| Formula | Space group | Functional | Remark | Result |
|---|---|---|---|---|
| BaCuAs | P-6m2 | hybrid DFT (HSE06) | - | conventional cell volume (3 atoms) 75.74 Å³; volume per atom 25.25 Å³ |
| PtNi | R3̄m | MACE-MPA-0 (machine-learned potential) | - | volume of the conventional unit cell (hexagonal axes) 81.60 Å³; number of atoms in the cell 6 |
| PdAu₂In | P4/mmm | PET-OMAD-S (machine-learned potential) | - | unit cell volume (4 atoms) 67.76 Å³; volume per atom 16.94 Å³ |
| TaRhNi | P6₃/mmc | SCAN+rVV10 | - | conventional cell volume (6 atoms) 81.29 Å³; volume per atom 13.55 Å³ |
| Mn2FeGa | P4/mmm | DFT (r2SCAN) | - | conventional cell volume (4 atoms) 53.16 Å³ |
| Ti₃Zn | Pmm2 | DFT (PBEsol) | - | volume of the unit cell 63.28 Å³; number of atoms in the cell 4; volume per atom 15.82 Å³ |
| Mn₃GaN | R3̄m | DFT (PBE) | - | volume of the conventional unit cell (hexagonal axes, 15 atoms) 165.0 Å³ |
| Mn₂OsSi | F4̄3m | PET-OMat-S (machine-learned potential) | not the ground state | conventional cell volume (Z = 4) 195.4 Å³ |
| HfTi₂CuAu₂Al₃ | Amm2 | SevenNet-0 (machine-learned potential) | - | cell volume 300.8 Å³; number of atoms in the cell 18; volume per atom 16.71 Å³ |
| NaIF₂ | P6₃/mmc | PET-MAD-S 1.6 (machine-learned potential) | - | volume of the unit cell (Z = 2) 163.3 Å³; volume per atom 20.42 Å³ |
| Sc₂Zr₃In₁₀Sn₅ | F222 | DFT (r2SCAN) | - | unit cell volume 1820 Å³; number of formula units Z 4 |
| AgCu5 | P4/mmm | optPBE-vdW | - | unit-cell volume 79.21 Å³; number of atoms in the cell 6; volume per atom 13.20 Å³ |
| K2AgVSe4 | Fddd | r2SCAN+rVV10 | - | volume of the unit cell (Z = 8) 1793 Å³ |
| Nb₄Se₇S | P3m1 | r2SCAN+D3(BJ) | - | unit cell volume 259.6 Å³; number of atoms in the cell 12 |
| GaAlSb₂ | P4̄m2 | DFT (r2SCAN) | - | unit-cell volume 116.9 Å³; number of formula units Z 1; volume per atom 29.22 Å³ |
| CsNbO3 | Pm-3m | MACE-MPA-0 (machine-learned potential) | - | volume of the conventional unit cell (Z = 1) 73.01 Å³; volume per atom 14.60 Å³ |